{"compound": "Rb2HgSe2", "space_group": "Pbam", "method": "r2SCAN+rVV10", "lowest optical phonon frequency [cm⁻¹]": 30, "highest Γ-point phonon frequency including LO–TO splitting [cm⁻¹]": 270, "total bandwidth of hyperbolic dispersion [cm⁻¹]": 55}
{"compound": "KNa3Cl4", "space_group": "Pm-3m", "method": "r2SCAN+rVV10", "lowest optical phonon frequency [cm⁻¹]": 64, "highest Γ-point phonon frequency including LO–TO splitting [cm⁻¹]": 279, "ν(Na) for oscillation in unison with its own images [cm⁻¹]": 129}
{"compound": "Cs2LiTlF6", "space_group": "Fm-3m", "method": "r2SCAN", "lowest optical phonon frequency [cm⁻¹]": 81, "lowest polar transverse optical phonon frequency ω_TO [cm⁻¹]": 87, "width of the negative-permittivity region between 30 and 330 cm⁻¹ [cm⁻¹]": 154}
{"compound": "Bi2MoO6", "space_group": "Aea2", "method": "r2SCAN+rVV10", "lowest optical phonon frequency [cm⁻¹]": -67, "highest Γ-point phonon frequency including LO–TO splitting [cm⁻¹]": 962}